DFT results

| Formula | Space group | Functional | Result |
|---|---|---|---|
| SnP₂O₇ | P2₁/c, monoclinic | DFT-r2SCAN | average electron effective mass 0.70 m0 |
| VO(SO₄)·6H₂O | P-1, triclinic | r²SCAN+U+rVV10 | θCW -0.13 K |